Simulation summary

Formula & Symmetry & Functional & Remark & Alloy formation enthalpy from the Cm parent compounds Mg$_{2}$Ge$_{4}$S$_{3}$Se$_{3}$ and Mg$_{2}$Ge$_{4}$Te$_{3}$Se$_{3}$ [meV atom⁻¹] \\
\hline
Mg$_{2}$Ge$_{4}$Te$_{2}$SSe$_{3}$ & Cm, #8 & r²SCANh+SOC & doubtful: it includes the strain energy of another functional's geometry & -13.01 \\